Calculated properties

lanthanum dysprosium oxide (LaDyO3) (#156); r2SCAN meta-GGA; volume of the unit cell 74.80 Å³; number of atoms in the cell 5; volume per atom 14.96 Å³
RuCu8 (I4/mmm); DFT (PBEsol); volume of the unit cell (Z = 2) 209.3 Å³